Simulation summary

r2SCAN+U gives RuMnZnO₆ [P4₂nm] a bulk over shear modulus of 2.59, a longitudinal sound speed of 7.32 km/s, a transverse sound speed of 3.69 km/s, a mean sound speed of 4.14 km/s, a Debye temperature of 570 K and a minimum lattice thermal conductivity of 1.8 W/(m K).
r²SCAN gives In₈AuY₂ [P4/mmm] (remark: metallic, and in good metals electrons carry most of the heat) a bulk over shear modulus of 2.96, a longitudinal sound speed of 3.37 km/s, a transverse sound speed of 1.63 km/s, a mean sound speed of 1.83 km/s, a Debye temperature of 187 K and a minimum lattice thermal conductivity of 0.44 W/(m K).